Calculated properties

Calculations on C$_{18}$H$_{20}$CoN$_4$O$_6$ in P$\bar{1}$, No. 2 with r²SCAN+rVV10 yield an electron density of states mass of 12 m_e, an effective density of conduction states at 300 K of 9.8e+20 per cm³, a distance to the next conduction band of its spin of 0.87 eV, a distance to the conduction bottom of the other spin of 0.86 eV, a hole density of states mass of 12 m_e and an effective density of valence states at 300 K of 1e+21 per cm³.

With DFT-PBEsol, we obtain for magnesium zirconium nitride (MgZr$_2$N) in R$\bar{3}$m, No. 166 a volume of 17.6 Å³ per atom.

With DFT-HSE06, we obtain for an Ir monovacancy in IrPTe in Pbca, No. 61 (remark: further charges may be stable) a transition level above valence band (+3/+2) of 0.04 eV, a transition level below conduction band (+3/+2) of 1.49 eV, a transition level above valence band (+2/+1) of 0.22 eV, a transition level below conduction band (+2/+1) of 1.31 eV, a transition level above valence band (+1/0) of 0.37 eV and a transition level below conduction band (+1/0) of 1.16 eV.

With DFT-r2SCAN, we obtain for calcium hafnium titanium oxide (Ca$_2$HfTiO$_6$) in P2$_1$/c, No. 14 a bulk modulus of 180 GPa.

With DFT-r2SCAN, we obtain for CFO$_3$RbSr in P$\bar{6}$m2, No. 187 a shear modulus of 24.6 GPa, a Young's modulus of 63.3 GPa, a Poisson ratio of 0.29, a density of 3.60 g/cm³, a hydrostatic bulk modulus of 49.5 GPa and a universal anisotropy index of 0.58.

Calculations on FHKO$_3$P in P2$_1$, No. 4 with DFT-r2SCAN yield an elastic constant (C46) of 0.3 GPa.

With DFT-r2SCAN, we obtain for lanthanum zinc aluminum oxide (LaZnAl$_{11}$O$_{19}$) in P6$_3$mc, No. 186 a r2SCAN gap without the coupling of 4.89 eV.

With DFT-r2SCAN, we obtain for LaO$_8$P$_2$Y in P$\bar{3}$m1, No. 164 a theoretical least direct gap of 4.68 eV.

With r²SCAN+U shifted to the HSE06 gap, we obtain for Co2CrTi3(PO4)6 in R3 a theoretical onset above band gap of 0.00 eV, an onset of direct absorption at 10 per μm of 1.47 eV, a direct absorption at 589 nm of 0.00 per μm and an efficiency of an ideal solar cell 0.5 μm thick by direct absorption of 11.9 %.

Calculations on conduction electrons in yttrium scandium nitride (YScN$_2$) in P4/mmm, No. 123 with r²SCAN + spin-orbit coupling (remark: The undoped crystal's own electrons and holes change the coefficient by 10 μV/K or more up to 10¹⁸ per cm³ at 600 K and up to 10¹⁹ at 900 K, and the second set's often at heavier doping and lower temperature too. Those values hang on the gap, and on giving electrons and holes the same relaxation time. r2SCAN usually makes a gap too narrow. HSE06 gives these bands a gap of 0.97 eV) yield a Seebeck coefficient at 900 K (doping 1e+18 per cm³) of -136 μV/K, a Seebeck coefficient at 900 K (doping 1e+19 per cm³) of -252 μV/K, a Seebeck coefficient at 900 K (doping 1e+20 per cm³) of -206 μV/K and a Seebeck coefficient at 900 K (doping 1e+21 per cm³) of -71 μV/K.

With DFT-r2SCAN, we obtain for yttrium zirconium tantalum carbide (YZr$_2$Ta$_3$C$_6$) in C2/m, No. 12 (slab: large) an adsorption energy of H by r2SCAN of -0.54 eV, an adsorption energy of S by r2SCAN of -1.40 eV and an adsorption energy of H less that of S by r2SCAN of 0.86 eV.

Calculations on NaAc3Mn2O9 in P-3m1 with r²SCAN+U yield an electron effective mass of 1.20 electron masses.